DFT results

- RaMnS₃ (P6₃/mmc): r2SCAN cell volume per atom 23.3 Å^3/atom
- TmFe6Sn6 (P6/mmm): r2SCAN dNN(Fe–Fe) 2.70 Å, NN Fe–Sn separation 2.70 Å, NN Tm–Sn separation 3.00 Å
- AuGa₂/Ga₂AsP(110) interface: r²SCAN with HSE06 band edges (remark: this method failed a lab check: a barrier's change between two contacts on one III–V crystal; this method failed a lab check: a barrier's change between two nitrides or other such compounds on Si or Ge) Schottky barrier height for electrons 1.25 eV, Schottky barrier height for holes 0.563 eV
- Y₂Mn₃FeGe₄ (P4̄m2): r²SCAN with spin–orbit coupling mL(Y) with spins along the c direction 0.000 μB
- Li4CoPoO6 (C2): r²SCAN+U electron effective mass for density of states calculations 0.79 m_e, effective density of states at the conduction band edge at room temperature 1.8e+19 cm⁻³, energy separation to the next conduction band of the same spin 0.49 eV, valence-band hole effective mass 3.0 m_e, density of states effective mass of holes 3.4 m_e, effective density of states in the valence band at room temperature 1.5e+20 cm⁻³
- BaPtIn₃ (I4mm): BLYP density of states within about 0.2 eV of the Fermi energy 0.566 states/eV per atom
- SrMo6Se4S4 (P1): r2SCAN cell volume per atom 20.6 Å^3/atom
- LiSrIrH6 (F-43m): HSE06 theoretical direct band gap 4.77 eV, theoretical fundamental gap including spin–orbit effects 4.43 eV, theoretical minimum vertical band gap in the presence of SOC 4.48 eV
- GdRu₂Ge₂ (I4/mmm): r2SCAN stiffness matrix element C11 233 GPa, stiffness matrix element C12 112 GPa, stiffness matrix element C13 96.9 GPa, stiffness matrix element C33 213 GPa, stiffness matrix element C44 61.2 GPa, stiffness matrix element C66 93.6 GPa
- Au₂PdSn (F4̄3m): r2SCAN unscreened Drude plasma energy 7.16 eV, first (lowest) plasmon energy 11.26 eV, negative of the ratio of the real to the imaginary part of the permittivity at 633 nm 0.08, percentage of solar radiation absorbed by an opaque slab 32 %, light transmittance τv of a 10 nm layer 28 %, average interband contribution to Im(ε) in the 800–2500 nm range 25
- RbZnGaBr₆ (P312): HSE06 softest optical mode frequency at q = 0 (negative if unstable) 44.75 cm^-1
- ordered BaPd₂In₀.₅Ga₁.₅ (P4̄m2): r2SCAN abs(CQ) for In 37.2 MHz, highest In NQR frequency 6.20 MHz
- Hf₆AuAs₂ (101̄0) surface (P6̄2m), 6.4 Å film: SOGGA density of states within about 0.2 eV of the Fermi energy 1.140 states/eV per atom
- tetragonal CdGeAs₂(110)/cubic HoN(100): r²SCAN+rVV10 with HSE06 band edges (remark: 4f levels left out) VBO (film relative to the substrate) 0.13 eV, CBO (film relative to the substrate) -0.24 eV
- ordered IrSnSe₀.₅S₀.₅ (Pc), -1.2% biaxial strain in the (010) plane: r²SCAN+rVV10+SOC directionally averaged hole effective mass (harmonic mean) 0.294 m_e
- SnSe3 (P21/m): HSE06 with spin–orbit coupling Seebeck coefficient at zero doping and T = 300 K 11 μV/K, Seebeck coefficient at zero doping and T = 600 K 20 μV/K, Seebeck coefficient at zero doping and T = 900 K 21 μV/K
- Sr₂Ag₅Zn₅ (Pmmm): r2SCAN formation energy from the elements -0.21 eV per atom
- ScPt9Al2 (P4/mmm): r2SCAN shear modulus of elasticity 95.3 GPa, Young's modulus 252 GPa, Poisson ratio 0.32, volumetric mass density 17 g/cm³, bulk modulus −V(∂P/∂V) 238 GPa, universal elastic anisotropy (AU) 0.29
- V₄MnFe (C2/m): r2SCAN (remark: metallic, and in good metals electrons carry most of the heat) ratio of bulk modulus to shear modulus 1.26, compressional wave velocity 5.59 km s⁻¹, sound velocity vT (shear mode) 3.47 km s⁻¹, average sound velocity 3.83 km s⁻¹, Debye temperature 487 K, κL,min 1.3 W/mK
- Zr6IrSe2 (P-62m): r2SCAN interband ε2 at 0.5 eV 66, interband ε2 at 0.75 eV 63, interband ε2 at 1 eV 47, interband ε2 at 1.25 eV 31, interband ε2 at 1.5 eV 35, interband ε2 at 2 eV 26
- ordered Cs₀.₂₅Na₀.₇₅PaO₃ (Im3̄): r²SCAN shifted to the HSE06 gap zero-frequency electronic refractive index 1.96, optical permittivity ε_opt 3.85, refractive index n (λ = 589 nm) 2.00, Abbe number (νd) 35, direct-transition absorption onset at α = 1 × 10⁴ cm⁻¹ 5.37 eV, theoretical offset of the absorption onset above the band gap 0.38 eV
- Ba₂AgAu₄Sn₃ (P4̄m2): r2SCAN average Bader charge of Ba 1.34 e, average Bader charge of Ag -0.04 e, average Bader charge of Au -0.90 e, average Bader charge of Sn 0.32 e
- Sr₂GaGeP (P2₁/m): r²SCAN+rVV10 E_above_hull 47 meV atom⁻¹, cohesive energy 3.78 eV per atom, volumetric mass density 4.12 g/cm³
- Sr₂AmTaO₆ (P2₁/c): r2SCAN mean Bader atomic volume of strontium 16.7 Å^3, mean Bader atomic volume of americium 17.4 Å^3, mean Bader atomic volume of tantalum 9.0 Å^3, mean Bader atomic volume of oxygen 14.4 Å^3
- MnRhIr₄ (C2/m): r2SCAN theoretical bandgap energy 0.00 eV
- Y₃Au₂/InAlAs₂(001) interface: r²SCAN with HSE06 band edges (remark: this method failed its lab check) Schottky barrier height for holes 1.15 eV
- Hf₄RhGa (P4/mmm): PBEsol (remark: without LO-TO splitting) maximum zone-center phonon frequency (no LO-TO splitting) 183 cm^-1
- Sm₃CuSiS₇ (P6₃), at 300 K: r2SCAN median mean free path (MFP) of heat-conducting phonons 45 nm, median phonon group velocity (heat-carrying modes) 2.5 km s⁻¹, median τ of heat-carrying phonons 17 ps
- SrCaSn2As2 (P4mm): HSE06 theoretical fundamental gap including spin–orbit effects 0.00 eV
- RuCu₃Ga₅ (I4̄m2), at 20 GPa: PBEsol (remark: doubtful) density of states within about 0.2 eV of the Fermi energy 0.383 states/eV per atom
- Ba₂Y₂O₅ (C2/m), electron carriers: HSE06 with spin–orbit coupling S (300 K, doping 1e+18 cm⁻³) -508 μV/K, S (300 K, doping 1e+19 cm⁻³) -312 μV/K, S (300 K, doping 1e+20 cm⁻³) -134 μV/K, S (300 K, doping 1e+21 cm⁻³) -36 μV/K
- CdSiAs₂ (Amm2): r2SCAN density of states within about 0.4 eV of the Fermi energy 0.238 states/eV per atom